Task: estimate the r²SCAN result for IrHfBa2O6 [P6_3/mmc] (remark: the magnetic order is undecided).
Answer: largest atomic moment 0.36 μB, magnetisation 0.00 T, size of the spin polarisation at Fermi level 0.00 % and lead of parallel spins over the best other order -1 meV per magnetic atom

Q: What does r²SCAN give for Ga5CoTi [P4/mbm]?
A: The largest atomic moment is 1.59 μB, the magnetisation is 0.00 T, the size of the spin polarisation at Fermi level is 0.00 % and the lead of parallel spins over the best other order is -20 meV per magnetic atom.

Q: What does r²SCAN give for Sc5C2 [P2_1/m] (remark: the magnetic order is undecided)?
A: The largest atomic moment is 0.17 μB, the magnetisation is 0.00 T, the size of the spin polarisation at Fermi level is 0.00 % and the lead of parallel spins over the best other order is -1 meV per magnetic atom.

Q: What does r²SCAN give for Co4Fe [I4/m]?
A: The largest atomic moment is 2.91 μB, the magnetisation is 2.12 T, the size of the spin polarisation at Fermi level is 62 % and the lead of parallel spins over the best other order is 212 meV per magnetic atom.
Measurements on Fe0.2Co0.8 (alloy) find a saturation moment per atom of 1.95 μB.

Q: What does r²SCAN give for Mo2Co4ZnLiN8 [P-42m]?
A: The largest atomic moment is 2.02 μB, the magnetisation is 0.00 T, the size of the spin polarisation at Fermi level is 0.00 % and the lead of parallel spins over the best other order is -179 meV per magnetic atom.

Q: What does r²SCAN+U give for MoCr3O6 [R3]?
A: The largest atomic moment is 2.47 μB, the magnetisation is 0.00 T and the lead of parallel spins over the best other order is -86 meV per magnetic atom.

Task: estimate the r²SCAN+U result for Fe3MnF12 [C2/c].
Answer: largest atomic moment 4.07 μB, magnetisation 0.00 T and lead of parallel spins over the best other order -96 meV per magnetic atom

Q: What does r²SCAN give for Co6LaSi4 [P-6m2]?
A: The largest atomic moment is 0.94 μB, the magnetisation is 0.00 T, the size of the spin polarisation at Fermi level is 0.00 % and the lead of parallel spins over the best other order is -21 meV per magnetic atom.

Task: estimate the r²SCAN result for Fe9LaSi4 [I4/mcm].
Answer: largest atomic moment 2.57 μB, magnetisation 1.33 T, size of the spin polarisation at Fermi level 5 % and lead of parallel spins over the best other order 6 meV per magnetic atom

Task: estimate the r²SCAN result for La4Mn3O12 [P21/c].
Answer: largest atomic moment 2.43 μB, magnetisation 0.00 T and lead of parallel spins over the best other order -19 meV per magnetic atom

Task: estimate the r²SCAN result for Ni8Fe3 [C2/m].
Answer: largest atomic moment 3.12 μB, magnetisation 1.41 T, size of the spin polarisation at Fermi level 66 % and lead of parallel spins over the best other order 39 meV per magnetic atom

Task: estimate the r²SCAN+U result for perovskite-type VCdO3.
Answer: largest atomic moment 0.79 μB, magnetisation 0.00 T and lead of parallel spins over the best other order -19 meV per magnetic atom

Task: estimate the r²SCAN result for Y2CoIn8 [P4/mmm] (remark: the magnetic order is undecided).
Answer: largest atomic moment 0.53 μB, magnetisation 0.00 T, size of the spin polarisation at Fermi level 0.00 % and lead of parallel spins over the best other order -2 meV per magnetic atom

Task: estimate the r²SCAN result for V6Cu2O15 [P-1] (remark: the magnetic order is undecided).
Answer: largest atomic moment 0.36 μB and size of the spin polarisation at Fermi level 100 %

Task: estimate the r²SCAN+U result for CaFe2O4-type Mn2NaO4.
Answer: largest atomic moment 3.31 μB and lead of parallel spins over the best other order 2 meV per magnetic atom

Task: estimate the r²SCAN result for V6GeSi [Pm-3] (remark: the magnetic order is undecided).
Answer: largest atomic moment 0.16 μB, magnetisation 0.15 T, size of the spin polarisation at Fermi level 43 % and lead of parallel spins over the best other order 4 meV per magnetic atom